Calculated properties

Ni5Pd2Fe (I4/mmm) by SOGGA => total magnetic moment per atom 0.80 μB per atom
Cr2NiS4 (C2/m) by r2SCAN => total magnetic moment per atom 0.00 μB per atom
FeGe2O4 (Imma) by r²SCAN+U => total magnetic moment per atom 0.00 μB per atom
Ir3Ni7 (C2/m) by r2SCAN => total magnetic moment per atom 0.81 μB per atom
NpIn2HgBr6 (R3) by r²SCAN+U => total magnetic moment per atom 0.00 μB per atom
sodium hexahydroxyplatinate(IV) (P-3) by r²SCAN+rVV10 => total magnetic moment per atom 0.00 μB per atom
WAl2O5 (C2/m) by r2SCAN => total magnetic moment per atom 0.00 μB per atom
Ti13Ge3 (Pmm2) by r2SCAN => total magnetic moment per atom 0.03 μB per atom
TbMnO3 (Pnma) by RPBE (remark: in its own antiferromagnetic order; 4f moments left out) => total magnetic moment per atom 0.00 μB per atom
UMn2Na2Se6 (C2/m) by r²SCAN+rVV10 => total magnetic moment per atom 0.91 μB per atom
alpha-aluminum trifluoride by r2SCAN => total magnetic moment per atom 0.00 μB per atom
NaSbSe2 (R-3m) by r2SCAN => total magnetic moment per atom 0.00 μB per atom
ZrMn2Ge2 (I4/mmm) by PBEsol => total magnetic moment per atom 0.82 μB per atom
Co5Y2P2 (P4/mmm) by optB86b-vdW => total magnetic moment per atom 0.06 μB per atom
Al3Co2Nb3 (P-62m) by r2SCAN => total magnetic moment per atom 0.28 μB per atom
T′-Nd2CuO4 (I4/mmm) by rev-vdW-DF2 (remark: 4f moments left out) => total magnetic moment per atom 0.01 μB per atom